First-principles data

formula & symmetry & theory & result \\
\hline
SiTeS & C2/m & DFT-r2SCAN & volume of the unit cell (Z = 4) 394.0 Å³; volume per atom 32.83 Å³ \\
Y4N2STe2 & C2/m & WC & volume of the unit cell 419.2 Å³; number of atoms in the cell 18 \\
Sr2LaGaS5 (strontium lanthanum gallium sulfide) & Pna21 & DFT-r2SCAN & volume of the unit cell 883.8 Å³; number of formula units Z 4; volume per atom 24.55 Å³ \\
In$_{8}$Al$_{4}$SbAs$_{11}$ & Cm & r²SCAN+rVV10 & volume of the unit cell (Z = 2) 1278 Å³ \\
NaPd$_{3}$SnSi & Imm2 & DFT-r2SCAN & volume of the unit cell 442.6 Å³; number of atoms in the cell 24; volume per atom 18.44 Å³ \\
Mg$_{16}$Sn$_{16}$SbAs$_{16}$P$_{15}$ & C2 & HSEsol & volume of the unit cell 3323 Å³; number of formula units Z 2 \\
Ba$_{10}$As$_{3}$P$_{3}$ & Amm2 & PET-MAD-S 1.6 (machine-learned potential) & volume of the unit cell (32 atoms) 1171 Å³; volume per atom 36.60 Å³ \\
HfTeS & P3m1 & DFT-r2SCAN & volume of the unit cell (3 atoms) 84.09 Å³ \\